First-principles data

We ran r2SCAN+U on SrNiCoF6 in No. 163 and found that its E_hull is 21 meV atom⁻¹ and its D_calc is 4.17 g cm⁻³.

We ran r2SCAN+rVV10 on Cs3U2NpS9 in No. 164 and found that its E_hull is 0.0 meV atom⁻¹, its atomization energy per atom is 4.77 eV atom⁻¹, its D_calc is 5.44 g cm⁻³ and its formation energy E_f calculated with spin–orbit coupling (SOC) is -1.649 eV atom⁻¹.

We ran r2SCAN on Na5CuAs2 in No. 194 and found that its E_hull is 19 meV atom⁻¹, its atomization energy per atom is 2.37 eV atom⁻¹ and its D_calc is 2.86 g cm⁻³.

When CaFe2Br8 in No. 12 is calculated with r2SCAN+U+rVV10, the E_hull is 46 meV atom⁻¹ and the D_calc is 3.68 g cm⁻³.

When Ca5MnBr12 in No. 12 is calculated with r2SCAN+U+rVV10, the E_hull is 8 meV atom⁻¹ and the D_calc is 3.58 g cm⁻³.

When Sr2MoO4 in Pbca is calculated with r2SCAN+U, the E_hull is 0.0 meV atom⁻¹ and the D_calc is 5.49 g cm⁻³.

When Na2BeTiS4 in No. 82 is calculated with r2SCAN, the E_hull is 87 meV atom⁻¹, the atomization energy per atom is 4.15 eV atom⁻¹ and the D_calc is 2.17 g cm⁻³.

We ran r2SCAN on ZnPdP2O7 in No. 74 and found that its E_hull is 30 meV atom⁻¹, its atomization energy per atom is 4.82 eV atom⁻¹ and its D_calc is 4.74 g cm⁻³.